First-principles data

Calculations on CoRu3 [Pmmn] with DFT (r2SCAN) yield a bulk elastic modulus of 292 GPa.
With DFT (r2SCAN), we obtain for Mg$_{15}$In [P-6m2, no. 187] a bulk elastic modulus of 41 GPa.
With DFT (PBEsol), we obtain for La$_4$Sc [I4/mmm, no. 139] a bulk elastic modulus of 30 GPa.
With MACE-MPA-0 (machine-learned potential), we obtain for Sr$_4$As$_2$ClBr [P-1, no. 2] (P-1 order) a bulk elastic modulus of 29 GPa.
With DFT (r2SCAN), we obtain for La$_2$YPd$_2$AgIn$_3$ [Amm2, no. 38] a bulk elastic modulus of 79 GPa.
Calculations on ZrVCu$_2$Ga$_4$ [P4mm, no. 99] with DFT (PBEsol) yield a bulk elastic modulus of 124 GPa.
Calculations on CoGeAs [P2$_1$/c, no. 14] with DFT (r2SCAN) yield a bulk elastic modulus of 130 GPa.
With DFT (r2SCAN), we obtain for LaAlIrO$_6$ [P-31c, no. 163] a bulk elastic modulus of 152 GPa.
Calculations on SnSSe [P6$_3$mc, no. 186] with DFT (LDA) (remark: doubtful: it relaxed to a cell whose proportions differ from the given one's by over 8%) yield a bulk elastic modulus of 50 GPa.
Calculations on MnAl$_3$ [P4$_2$/mnm, no. 136] with DFT (r2SCAN) yield a bulk elastic modulus of 92 GPa.
With DFT (r2SCAN), we obtain for BaMgO$_2$ [P3$_1$21, no. 152] a bulk elastic modulus of 86 GPa.
Calculations on Rb$_2$Pb(SeO$_4$)$_2$ [R-3m, no. 166] with DFT (r2SCAN) yield a bulk elastic modulus of 42 GPa.
With DFT (r2SCAN), we obtain for Y$_4$Se$_3$S [Cmmm, no. 65] a bulk elastic modulus of 85 GPa.
With DFT (r2SCAN), we obtain for Sc$_3$BBi [Pm-3m, no. 221] a bulk elastic modulus of 82 GPa.
With DFT (r2SCAN), we obtain for perovskite TbScO$_3$ a bulk elastic modulus of 181 GPa.
Calculations on SrCoNiSi$_2$ [I-4m2, no. 119] with DFT (r2SCAN) yield a bulk elastic modulus of 72 GPa.
With DFT (r2SCAN), we obtain for Zr$_2$FeIr$_3$ [R-3m, no. 166] a bulk elastic modulus of 228 GPa.
Calculations on Ir$_2$MoGa [P4/mmm, no. 123] with DFT (r2SCAN) yield a bulk elastic modulus of 287 GPa.
Calculations on α-Ti with revPBE yield a bulk elastic modulus of 107 GPa. Experiment gives it a bulk modulus of 108.4 GPa (α (hcp), 293 K).
With r²SCAN+rVV10, we obtain for CH$_5$NTeZn [Pbca, no. 61] a bulk elastic modulus of 17 GPa.
Calculations on ScIrPdAl [F-43m, no. 216] with DFT (r2SCAN) yield a bulk elastic modulus of 173 GPa.
With DFT (r2SCAN), we obtain for Y$_4$InC$_2$Bi [P-6m2, no. 187] a bulk elastic modulus of 79 GPa.
With DFT (r2SCAN), we obtain for LaMgB5O10 [P21/c] a bulk elastic modulus of 155 GPa.
Calculations on Ca2Zn4AlGa3 [C222] (on the lattice of Ca2Zn4AlSn3) with DFT (r2SCAN) yield a bulk elastic modulus of 26 GPa.
With r²SCAN+rVV10, we obtain for YCoB [P4/nmm, no. 129] a bulk elastic modulus of 98 GPa.
Calculations on BaZnAlF$_7$ [P2$_1$/c, no. 14] with DFT (r2SCAN) yield a bulk elastic modulus of 71 GPa.
With DFT (r2SCAN), we obtain for SrVN$_2$ [P2$_1$/c, no. 14] a bulk elastic modulus of 97 GPa.
With MS2, we obtain for Si2ON2 [Cmc21] a bulk elastic modulus of 131 GPa.
Calculations on AgTaO(SeO$_3$)$_2$ [Cmcm, no. 63] with r²SCAN+rVV10 yield a bulk elastic modulus of 53 GPa.
Calculations on albertiniite (FeSO$_3$·3H$_2$O) with r²SCAN+U+rVV10 yield a bulk elastic modulus of 39 GPa.
Calculations on B$_6$TeO$_{12}$ [R-3, no. 148] with DFT (r2SCAN) yield a bulk elastic modulus of 34 GPa.
With DFT (r2SCAN), we obtain for LaAg3Al [I4mm] a bulk elastic modulus of 75 GPa.